Computed values

r²SCAN gives Li3Pd4Cu2 (P-3m1, No. 164) a unit-cell volume (9 atoms) of 119.1 Å³ and a volume per atom of 13.23 Å³.
PBEsol gives AlHf6N4 (R-3m) a cell volume V (hexagonal axes, Z = 3) of 458.4 Å³.
PBEsol predicts that WAgGa2 (P4/mmm, No. 123) has a cell volume of 61.55 Å³ and a number of formula units Z of 1.
SevenNet-l3i5 (machine-learned potential) gives Hf3ScP4 (P3m1, No. 156) a unit cell volume (8 atoms) of 146.3 Å³.
rev-vdW-DF2 predicts that InO(NO3) (Aem2, No. 39) has a unit cell volume (24 atoms) of 334.3 Å³.
r²SCAN gives ScCo2Al (Fm-3m, No. 225) a unit cell volume (16 atoms) of 207.4 Å³ and a volume per atom of 12.96 Å³.
PBEsol gives B1 rubidium chloride a conventional cell volume (Z = 4) of 280.2 Å³ and a volume per atom of 35.02 Å³.
r²SCAN+U gives manganese(III) oxyhydroxide (C2/c, No. 15) a unit cell volume (Z = 8) of 318.4 Å³.
HSE06 predicts that Rh2Ga2Sn (P-3m1, No. 164) has a conventional cell volume (Z = 1) of 84.03 Å³ and a volume per atom of 16.81 Å³.
EAM (force field) gives Fe6PtNi (P-6m2) a volume of the conventional unit cell of 92.97 Å³ and a number of formula units Z of 1.
r²SCAN+D4 gives titanium dibromide (P-3m1, No. 164) a unit cell volume (Z = 1) of 79.86 Å³.
r²SCAN predicts that La2Li3AlPb4 (P-4m2, No. 115) has a conventional cell volume (10 atoms) of 245.3 Å³.
r²SCAN gives Pt5Ga (P63/mcm, No. 193) a conventional cell volume of 181.7 Å³ and a number of formula units Z of 2.
r²SCAN gives potassium hydride (Fm-3m, No. 225) a unit cell volume (8 atoms) of 181.1 Å³.
vdW-DF-C09 predicts that CaLaZnCu (P3m1, No. 156) has a volume of the conventional unit cell (4 atoms) of 99.97 Å³.
r²SCAN gives BiAuPdSn (P3m1) a cell volume (4 atoms) of 91.82 Å³.
PBEsol predicts that ZrNb2N (P4/nmm, No. 129) has a unit-cell volume (8 atoms) of 119.9 Å³.
r²SCAN+SOC predicts that RbKBaSnI6 (R3, No. 146) has a volume of the unit cell (hexagonal axes) of 1511 Å³, a number of formula units Z of 3 and a volume per atom of 50.37 Å³.
r²SCAN gives La3Pd7Ge4 (Immm, No. 71) a unit cell volume of 538.4 Å³, a number of formula units Z of 2 and a volume per atom of 19.23 Å³.
PBE gives Rb2HgO2 (I4/mmm, No. 139) a cell volume V of 258.2 Å³ and a number of formula units Z of 2.
r²SCAN+D3(BJ) predicts that TaVMoS6 (P3m1, No. 156) (remark: doubtful) has a volume of the conventional unit cell (9 atoms) of 163.7 Å³.
r²SCAN gives Nb3Ag5 (P-1, No. 2) a unit cell volume of 1266 Å³ and a number of atoms in the cell of 72.
PET-MAD-S 1.6 (machine-learned potential) predicts that Zr4ZnGeC2 (P-6m2, No. 187) has a unit cell volume of 133.7 Å³, a number of atoms in the cell of 8 and a volume per atom of 16.72 Å³.
PET-OMat-S (machine-learned potential) predicts that Sr2CaIrS6 (P21/c, No. 14) has a unit cell volume (Z = 2) of 460.1 Å³ and a volume per atom of 23.01 Å³.